Calculated properties

Mn2 O9 V1 (space group P2_1) was studied in r²SCAN+U+rVV10 and HSE06, where its elastic stiffness constant C11 equals 82.5 GPa, its elastic stiffness constant C12 equals 21.0 GPa, its elastic stiffness constant C13 equals 19.0 GPa, its elastic stiffness constant C22 equals 33.0 GPa, its elastic stiffness constant C23 equals 12.7 GPa and its elastic stiffness constant C33 equals 46.3 GPa.
Within HSE12s, the (110) surface of RuPt5Pd4 (space group P4/mmm) (7.7 Å film) (remark: doubtful) is found to have a near-Fermi-level density of states (DOS, window half-width ≈ 0.2 eV) of 0.909 states/eV per atom.
an Ag1 F2 Ni1(11-20) slab (space group R-3m) (7.3 Å thick) was studied in AM05 (remark: doubtful), where its near-Fermi-level density of states (DOS, window half-width ≈ 0.2 eV) equals 0.379 states/eV per atom and its DOS spin polarization near EF equals -73.92 %.
Within r²SCAN+D3(BJ), a neutral vacant Cu site (next to 3 Ag, 2 Au and 3 Sn) in Ag1 Au4 Cu2 Sn5 (space group P3m1) (36-atom supercell, referenced to the pure elements) is found to have a ΔEf of 0.32 eV.
Y2PdGa (space group Fm-3m) was studied in optB88-vdW, where its near-Fermi-level density of states (DOS, window half-width ≈ 0.4 eV) equals 0.677 states/eV per atom.
The (001) surface of Sr4Mg3Ag (space group P4/mmm) (ending in Mg over Sr, Mg, Sr and Mg) was studied in DFT-r2SCAN, where its E_vac − EF equals 3.31 eV.
Within DFT-r2SCAN, Ag1 Ir1 O3 (space group P-1) is found to have a maximum local magnetic moment of 0.57 Bohr magnetons, a magnetisation μ0M of 0.00 T, an absolute spin polarisation at the Fermi level of 0.00 % and a min(E_non-FM) − EFM of -14 meV per magnetic atom.
amorphous W76Si24 was studied in DFT-r2SCAN (remark: a learned potential made the glass), where its resistivity ρ at 300 K (Kubo-Greenwood) equals 164 uOhm cm.
Ca3Ag2 (space group P-3m1) was studied in PET-MAD-S 1.6 (machine-learned potential), where its K0 equals 32 GPa.
Within DFT-r2SCAN, Ga3 Rh1 Y2 (space group Cm) is found to have an absorptive part of the interband relative permittivity at 3 eV of 13 and an absorptive part of the interband relative permittivity at 5 eV of 8.0.
Within DFT-r2SCAN, a Cu1 Ni1 Sb2(0001) slab (space group P-3m1) (half a plane of Cu termination above Sb) is found to have an E_vac − EF of 4.16 eV.
Cu1 Zn5 (space group Cmmm) was studied in DFT-r2SCAN, where its reflectance R at λ = 589 nm equals 82.72 %, its n(589 nm) equals 1.569, its extinction coefficient at 589 nm equals 5.451, its n(193 nm) equals 0.474 and its extinction coefficient at 193 nm equals 1.946.
an As3 Br1 Mn2 O6(010) slab (space group P2/c) was studied in the study of adsorption in HSE06+D4 (starting from r²SCAN's structures), where its E_ads of CO (HSE06+D4) equals -0.08 eV.
Within DFT-r2SCAN, Ba3 Ga1 N3 (space group P6_3/m) is found to have an electron occupation of the 5p subshell per barium atom of 5.9, a band center ε_5p − E_VBM of occupied Ba states of -12.29 eV, an electron occupation of the 4s subshell per gallium atom of 1.0, a band center ε_4s − E_VBM of occupied Ga states of -7.39 eV, an electron occupation of the 4p subshell per gallium atom of 1.3 and a band center ε_4p − E_VBM of occupied Ga states of -2.32 eV.
Within DFT-r2SCAN, Na2NiSe2 (space group Cmc21) is found to have a principal component of the electric field gradient at the nickel site of -12.6 ×10²¹ V/m², an EFG asymmetry parameter η at the Ni site of 0.01, an unsigned quadrupole coupling constant (QCC) of Ni of 49.4 MHz and a max. NQR freq. (Ni) of 24.7 MHz.
Bi1 P1 Sr3 (space group Pnma) (T/K = 300) was studied in r²SCAN+rVV10, where its median mean free path of heat carriers equals 5.1 nm, its median group velocity vg of the heat carriers equals 1.4 km s⁻¹ and its median heat-carrier lifetime equals 4.9 ps.